Calculated properties

BaAlSiH (P3m1), holes / r2SCAN+SOC (remark: The undoped crystal's own electrons and holes change the coefficient by 10 μV/K or more up to 10¹⁹ per cm³ at 900 K, and the second set's often at heavier doping and lower temperature too. Those values hang on the gap, and on giving electrons and holes the same relaxation time. r2SCAN usually makes a gap too narrow. HSE06 gives these bands a gap of 1.18 eV) / (S²σ/τ)_max at T = 300 K: 14 ×10¹⁰ W/(m K² s) / (S²σ/τ)_max at T = 600 K: 49 ×10¹⁰ W/(m K² s) / (S²σ/τ)_max at T = 900 K: 79 ×10¹⁰ W/(m K² s)
CoSeI (Pmmn, #59) / r2SCAN+rVV10 / bulk resistivity times mean free path along the axis where the product is largest: 214 ×10⁻¹⁶ Ω m² / transport spin polarisation: 55 %
Na₃Sm₂TbTe₆ (C2/m, #12) / DFT-HSE06 (remark: 4f levels left out) / theoretical energy band gap: 1.72 eV
Cs₃RbCu₂P₂ (Pm, #6) / rev-vdW-DF2 / CBM effective mass: 0.38 mₑ
MnFe₃PtNi (Pmm2, #25), pressurized to 2.5 GPa / DFT-HSE06 / theoretical energy band gap: 0.00 eV
MnZr₂Se₄ (C2/m, #12) / DFT-r2SCAN / compression modulus: 63 GPa
Yb₂RuH₆ (Fm3̄m, #225), absolute temperature 300 K / DFT-r2SCAN / thermal-conductivity-weighted median phonon group velocity: 2.2 km/s
Cs₂Al₂O(AsO₄)₂ (P1̄, #2) / DFT-r2SCAN / electric field gradient Vzz at Cs: 7.68 ×10²¹ V/m² / EFG asymmetry parameter η at the Cs site: 0.46 / Cs quadrupolar coupling magnitude: 0.637 MHz / highest nuclear quadrupole resonance frequency of cesium: 0.134 MHz / electric field gradient Vzz at Al: -2.45 ×10²¹ V/m² / EFG asymmetry parameter η at the Al site: 0.03
ThNi₂Sn₂ (P4/nmm, #129), (100) surface plane, without spin polarization / DFT-r2SCAN / surface energy σ: 1.26 J/m^2
Ca₂Pd₆Sn (P3̄m1, #164) / DFT-r2SCAN / absorption cross section per particle volume (C_abs/V) for a small sphere immersed in water, 400 to 700 nm: 20 μm²/μm³ / absorption cross section per particle volume (C_abs/V) for a small sphere immersed in water, 700 to 1350 nm: 6.4 μm²/μm³
RbClO₃ (R3m, #160) / DFT-r2SCAN / compression modulus: 20 GPa
MoSi2-type OsAl₂, (001) surface plane / r2SCAN+rVV10 / surface energy σ: 2.35 J/m^2
Ba₃Fe₂O₆ (I4/mmm, #139) / r2SCAN+U / Ba RMS displacement per axis at 0 K: 0.035 Å / Fe RMS displacement per axis at 0 K: 0.039 Å / O RMS displacement per axis at 0 K: 0.060 Å
Fr₂NaYbCl₆ (Fm3̄m, #225) / r2SCAN+rVV10 shifted to the HSE06 gap / photon energy at which the direct absorption coefficient reaches 10 μm⁻¹: 4.94 eV / direct-transition absorption coefficient α(589 nm): 0.00 per μm / theoretical maximum power conversion efficiency of a 0.5 μm thick solar cell from direct absorption: 0.5 %
rhombohedral Lu6MoO12 (R-3) / DFT-r2SCAN / compression modulus: 164 GPa
HfCoP (Pnma, #62) / HSE06+SOC / thermoelectric power of the undoped crystal parallel to the c axis at 300 K: -81 μV K⁻¹ / thermoelectric power of the undoped crystal parallel to the c axis at 600 K: -83 μV K⁻¹ / thermoelectric power of the undoped crystal parallel to the c axis at 900 K: -76 μV K⁻¹